Simulation summary

| formula | symmetry | theory | result |
|---|---|---|---|
| PdAsTe4 | P2/m, monoclinic | r²SCAN+rVV10 | absorptive part of the interband relative permittivity at 0.5 eV 50; absorptive part of the interband relative permittivity at 0.75 eV 45; absorptive part of the interband relative permittivity at 1 eV 32; absorptive part of the interband relative permittivity at 1.25 eV 30; absorptive part of the interband relative permittivity at 1.5 eV 30; absorptive part of the interband relative permittivity at 2 eV 24 |
| Sr4NTe2 | I4/mmm, tetragonal | r²SCAN+rVV10 | absorptive part of the interband relative permittivity at 3 eV 2.7; absorptive part of the interband relative permittivity at 5 eV 8.2 |
| Rh2ZnAl8 | C2/m | r²SCAN | absorptive part of the interband relative permittivity at 3 eV 23; absorptive part of the interband relative permittivity at 5 eV 8.5 |
| BaAu5 | P6/mmm | r²SCAN | absorptive part of the interband relative permittivity at 3 eV 7.2; absorptive part of the interband relative permittivity at 5 eV 5.9 |
| Ca3Cu8Ga3 | C2/m, monoclinic | r²SCAN | absorptive part of the interband relative permittivity at 0.5 eV 114; absorptive part of the interband relative permittivity at 0.75 eV 67; absorptive part of the interband relative permittivity at 1 eV 40; absorptive part of the interband relative permittivity at 1.25 eV 26; absorptive part of the interband relative permittivity at 1.5 eV 20; absorptive part of the interband relative permittivity at 2 eV 13 |
| YCu4Au8 | I4/mmm, tetragonal | r²SCAN | absorptive part of the interband relative permittivity at 0.5 eV 114; absorptive part of the interband relative permittivity at 0.75 eV 87; absorptive part of the interband relative permittivity at 1 eV 58; absorptive part of the interband relative permittivity at 1.25 eV 31; absorptive part of the interband relative permittivity at 1.5 eV 18; absorptive part of the interband relative permittivity at 2 eV 9.3 |
| Sc6Sb2AsSe3 | C2/m | r²SCAN | absorptive part of the interband relative permittivity at 0.5 eV 26; absorptive part of the interband relative permittivity at 0.75 eV 11; absorptive part of the interband relative permittivity at 1 eV 6.3; absorptive part of the interband relative permittivity at 1.25 eV 6.0; absorptive part of the interband relative permittivity at 1.5 eV 6.7; absorptive part of the interband relative permittivity at 2 eV 8.2 |
| YIrBi | F-43m, cubic | r²SCAN+rVV10 | absorptive part of the interband relative permittivity at 0.5 eV 13; absorptive part of the interband relative permittivity at 0.75 eV 21; absorptive part of the interband relative permittivity at 1 eV 11; absorptive part of the interband relative permittivity at 1.25 eV 4.3; absorptive part of the interband relative permittivity at 1.5 eV 3.0; absorptive part of the interband relative permittivity at 2 eV 11 |
| Ca2Pd5Cu2Ag | P4/mbm, tetragonal | r²SCAN | absorptive part of the interband relative permittivity at 0.5 eV 28; absorptive part of the interband relative permittivity at 0.75 eV 20; absorptive part of the interband relative permittivity at 1 eV 30; absorptive part of the interband relative permittivity at 1.25 eV 33; absorptive part of the interband relative permittivity at 1.5 eV 24; absorptive part of the interband relative permittivity at 2 eV 21 |
| Sr2AgAu3As4 | P-4m2, tetragonal | r²SCAN | absorptive part of the interband relative permittivity at 3 eV 11; absorptive part of the interband relative permittivity at 5 eV 7.3 |
| Pt12CuZn3 | P4/mmm, tetragonal | r²SCAN | absorptive part of the interband relative permittivity at 0.5 eV 94; absorptive part of the interband relative permittivity at 0.75 eV 56; absorptive part of the interband relative permittivity at 1 eV 51; absorptive part of the interband relative permittivity at 1.25 eV 40; absorptive part of the interband relative permittivity at 1.5 eV 30; absorptive part of the interband relative permittivity at 2 eV 22 |
| potassium hexafluoroplatinate(V) | R-3, rhombohedral | r²SCAN | absorptive part of the interband relative permittivity at 0.5 eV 0.35; absorptive part of the interband relative permittivity at 0.75 eV 0.00; absorptive part of the interband relative permittivity at 1 eV 0.00; absorptive part of the interband relative permittivity at 1.25 eV 0.00; absorptive part of the interband relative permittivity at 1.5 eV 0.00; absorptive part of the interband relative permittivity at 2 eV 0.89 |
| Y3Sc5S8 | R-3m, rhombohedral | r²SCAN | absorptive part of the interband relative permittivity at 0.5 eV 11; absorptive part of the interband relative permittivity at 0.75 eV 3.9; absorptive part of the interband relative permittivity at 1 eV 2.5; absorptive part of the interband relative permittivity at 1.25 eV 2.1; absorptive part of the interband relative permittivity at 1.5 eV 1.7; absorptive part of the interband relative permittivity at 2 eV 1.5 |
| SrCaZn2Sn2 | P-3m1, trigonal | r²SCAN | absorptive part of the interband relative permittivity at 3 eV 11; absorptive part of the interband relative permittivity at 5 eV 5.6 |
| MgRhSi | Pnma, orthorhombic | r²SCAN | absorptive part of the interband relative permittivity at 3 eV 10; absorptive part of the interband relative permittivity at 5 eV 8.3 |
| HfZrS | P3m1 | r²SCAN | absorptive part of the interband relative permittivity at 3 eV 15; absorptive part of the interband relative permittivity at 5 eV 8.1 |
| YPd6As4 | P-6m2, hexagonal | r²SCAN | absorptive part of the interband relative permittivity at 0.5 eV 87; absorptive part of the interband relative permittivity at 0.75 eV 59; absorptive part of the interband relative permittivity at 1 eV 45; absorptive part of the interband relative permittivity at 1.25 eV 28; absorptive part of the interband relative permittivity at 1.5 eV 18; absorptive part of the interband relative permittivity at 2 eV 13 |
| Ca3Cu2Si3 | Cmcm, orthorhombic | r²SCAN | absorptive part of the interband relative permittivity at 3 eV 8.4; absorptive part of the interband relative permittivity at 5 eV 7.0 |
| Hf4ZnPN2 | P-6m2, hexagonal | r²SCAN | absorptive part of the interband relative permittivity at 0.5 eV 37; absorptive part of the interband relative permittivity at 0.75 eV 43; absorptive part of the interband relative permittivity at 1 eV 37; absorptive part of the interband relative permittivity at 1.25 eV 35; absorptive part of the interband relative permittivity at 1.5 eV 26; absorptive part of the interband relative permittivity at 2 eV 20 |
| CaPt2Ga2 | P4/nmm | r²SCAN | absorptive part of the interband relative permittivity at 0.5 eV 94; absorptive part of the interband relative permittivity at 0.75 eV 63; absorptive part of the interband relative permittivity at 1 eV 46; absorptive part of the interband relative permittivity at 1.25 eV 35; absorptive part of the interband relative permittivity at 1.5 eV 24; absorptive part of the interband relative permittivity at 2 eV 16 |
| InSnBi2 | Fm-3m, cubic | r²SCAN+rVV10 | absorptive part of the interband relative permittivity at 0.5 eV 53; absorptive part of the interband relative permittivity at 0.75 eV 29; absorptive part of the interband relative permittivity at 1 eV 24; absorptive part of the interband relative permittivity at 1.25 eV 29; absorptive part of the interband relative permittivity at 1.5 eV 42; absorptive part of the interband relative permittivity at 2 eV 19 |
| BaAuZn11 | C2/m | r²SCAN | absorptive part of the interband relative permittivity at 0.5 eV 109; absorptive part of the interband relative permittivity at 0.75 eV 65; absorptive part of the interband relative permittivity at 1 eV 51; absorptive part of the interband relative permittivity at 1.25 eV 47; absorptive part of the interband relative permittivity at 1.5 eV 39; absorptive part of the interband relative permittivity at 2 eV 27 |
| KCu4Sb2 | R-3m, rhombohedral | r²SCAN | absorptive part of the interband relative permittivity at 3 eV 11; absorptive part of the interband relative permittivity at 5 eV 6.3 |
| La3CSb | P6_3/mmc, hexagonal | r²SCAN+rVV10 | absorptive part of the interband relative permittivity at 3 eV 15; absorptive part of the interband relative permittivity at 5 eV 9.2 |